DFT results

Formula & Symmetry & Case & Functional & Remark & Result \\
\hline
Ba$_2$In$_2$Sn$_7$ & C2/m & - & DFT (r2SCAN) & - & states at the Fermi level per eV per atom of its element (Ba 5d) 0.33; states at the Fermi level per eV per atom of its element (In 5s) 0.080; states at the Fermi level per eV per atom of its element (In 5p) 0.25; states at the Fermi level per eV per atom of its element (Sn 5s) 0.052; states at the Fermi level per eV per atom of its element (Sn 5p) 0.33 \\
CaCuScSe$_3$ & P2$_1$/m & - & DFT (r2SCAN) & - & electronic permittivity 7.73; ionic permittivity 9.71; refractive index 2.78; birefringence 0.327; reflectance below the gap 0.222; electronic polarisability 21.9 Å³ per formula unit \\
Na$_2$O$_2$Zn & P2$_1$/c & K at the Na position (K$_\text{Na}$) (site 1 of 2), 1 in every 16 substituted & DFT (r2SCAN) & - & lattice constant a 7.746 Å; lattice constant b 5.982 Å; lattice constant c 5.720 Å; mean distance from the doped site to its 4 nearest neighbours 2.540 Å; change in volume per atom 2.021 % \\
AsB$_4$P$_3$ & P3m1 & shear strain of +3.6% between the [11$\bar{2}$0] and [1$\bar{1}$00] directions & WC & - & computed band gap 0.34 eV \\
cubic Ti$_2$C(100)/orthorhombic Sb$_2$Se$_3$(100) & - & - & r2SCAN+rVV10 & - & shortest distance across 2.30 Å; interface dipole -0.76 eV \\
Ca$_3$InP$_3$ & Pnma & Ca-site vacancy (V$_\text{Ca}$), direct coordinates 0.27 0.25 0.29, Wyckoff symbol 4c & r2SCAN with HSE06 band edges & further charges may be stable & transition level above valence band (+2/-1) 0.19 eV; transition level below conduction band (+2/-1) 1.48 eV; transition level above valence band (-1/-2) 0.47 eV; transition level below conduction band (-1/-2) 1.21 eV \\
Ba$_3$ScSe$_8$Y$_3$ & R$\bar{3}$m & - & r2SCAN+rVV10 & - & field gradient Vzz (Ba) -8.52 ×10²¹ V/m²; field gradient's asymmetry (Ba) 0.23; quadrupole coupling size (Ba) 48.6 MHz; highest NQR line (Ba) 24.5 MHz; field gradient Vzz (Y) -1.11 ×10²¹ V/m²; field gradient's asymmetry (Y) 0.75 \\
In0.8125Ga0.1875As/In0.875Al0.125P on In0.875Al0.125As(001) & - & - & HSE06+SOC & - & electron barrier from the first layer into the second 0.599 eV; hole barrier from the first layer into the second 0.315 eV; computed first layer's gap 0.351 eV; computed second layer's gap 1.27 eV \\
CaGeSe$_2$ & Pmn2$_1$ & - & r2SCAN+rVV10 shifted to the HSE06 gap & - & computed onset above band gap 0.01 eV; onset of direct absorption at 10 per μm 1.78 eV; direct absorption at 589 nm 16 per μm; efficiency of an ideal solar cell 0.5 μm thick by direct absorption 33.1 % \\
Au$_4$In$_3$SbSn$_2$ & P3m1 & - & DFT (r2SCAN) & - & bulk modulus 78 GPa \\
AlFeIrRh & F$\bar{4}$3m & - & DFT (r2SCAN) & - & reflectance (450 nm) 53 %; reflectance (550 nm) 56 %; reflectance (633 nm) 53 %; reflectance (650 nm) 53 % \\
CuMg2AlSe4 & I-42m & Si on Al's site & r2SCAN with HSE06 band edges & further charges may be stable & zero phonon line (hole capture at charge -1) 2.19 eV; relaxation energy (hole capture at charge -1) 1.03 eV; emission peak if radiative (hole capture at charge -1) 1.16 eV; emission width at 300 K (hole capture at charge -1) 0.55 eV \\
Ca$_2$Ge$_3$Th$_3$ & P6$_3$/mcm & - & DFT (PBEsol) & - & bulk modulus 68 GPa \\
Fe$_8$Sc$_3$V & R3m & - & DFT (r2SCAN) & - & nearest neighbours (Fe–Fe) 2.45 Å; nearest neighbours (Sc–Fe) 2.86 Å; nearest neighbours (V–Fe) 2.86 Å \\
La$_2$PdSb$_2$ & P6$_3$mc & - & r2SCAN+rVV10 & - & permittivity at 633 nm (ε1) 6.6; permittivity at 633 nm (ε2) 12 \\
Sc$_3$Si$_2$Sn$_3$ & P$\bar{6}$2m & shear strain of +5.4% between the [1$\bar{1}$00] and [11$\bar{2}$0] directions & MGGAC & - & density of states within about 0.2 eV of the Fermi level 0.421 states/eV per atom \\
Cu$_5$Pd$_3$ & Cmmm & - & DFT (r2SCAN) & - & lowest optical phonon at the zone centre (negative if imaginary) 72.74 cm⁻¹ \\
Ag$_3$Au$_{13}$ & Amm2 & - & DFT (r2SCAN) & - & nearest neighbours (Ag–Au) 2.90 Å; nearest neighbours (Au–Au) 2.90 Å \\
MgAl2TiO6 & R3 & Mg on Al's site, site 3a at 0 0 0.71 & r2SCAN with HSE06 band edges & further charges may be stable & unpaired electrons (charge 0) 1; unpaired electrons (charge -1) 0.00 \\
lacunar spinel GaS$_8$Ti$_4$ & - & - & DFT (r2SCAN) & - & net magnetic moment 0.00 μB/atom \\
LiAgTe6 & P1 & - & r2SCAN+rVV10 & - & computed band gap 0.11 eV \\
body-centered cubic Na(100)/trirutile ZnSb$_2$O$_6$(100) stack & - & - & r2SCAN+rVV10 with HSE06 band edges & this method failed a lab check: a barrier's change between two metals on one substrate & electron barrier -0.426 eV; hole barrier 3.24 eV \\
IrYZn & Cmcm & - & DFT (PBEsol) & - & elastic Debye temperature 281.2 K \\
NiSr$_2$Zn$_7$ & P$\bar{4}$m2 & - & DFT (r2SCAN) & - & colour CIELAB (L*) 85; colour CIELAB (a*) 3; colour CIELAB (b*) 3; colour CIELAB (C*) 4 \\
USe2O7 & P-1 & - & r2SCAN+rVV10 & - & mean Bader basin volume (U) 14.5 Å³; mean Bader basin volume (Se) 15.8 Å³; mean Bader basin volume (O) 15.5 Å³ \\
Sc3IrB7 & Cmcm & - & DFT (r2SCAN) & - & colour CIELAB (L*) 72; colour CIELAB (a*) -3; colour CIELAB (b*) 2; colour CIELAB (C*) 4 \\
CaRhCu & Imma & - & DFT (r2SCAN) & - & interband ε2 (0.5 eV) 66; interband ε2 (0.75 eV) 41; interband ε2 (1 eV) 31; interband ε2 (1.25 eV) 32; interband ε2 (1.5 eV) 28; interband ε2 (2 eV) 18 \\
Ga$_3$Ir$_2$NiTi$_3$ & P$\bar{6}$2m & - & DFT (r2SCAN) & - & states at Fermi level with spin-orbit coupling 0.18 per eV per atom \\
Ce1 F6 Ti1 & Immm, #71 & - & r2SCAN+U & - & energy above hull 80 meV/atom; density 3.19 g/cm³ \\
C$_{13}$H$_{15}$NO$_6$ & P$\bar{1}$ & - & r2SCAN+rVV10 & - & mean electron effective mass 17.00 m_e \\
NiSr$_{2}$BaO$_{4}$ & C2/c & at p = 2.5 GPa & hybrid DFT (HSE06) & - & largest spin moment on one atom 1.500 μB \\
Te$_3$TiZr & Cmc2$_1$ & - & hybrid DFT (HSE06) & - & computed least direct gap 0.37 eV \\